We ran r2SCAN+U on orthorhombic Y3FeO6 in Cmc21 (at 300 K) and found that its cubic anharmonic force as a percentage of the harmonic force at classical thermal displacements is 16, its percent of heat-carrying phonon scattering due to four-phonon processes is 5 and its percentage contribution of tunneling to thermal conductivity is 8.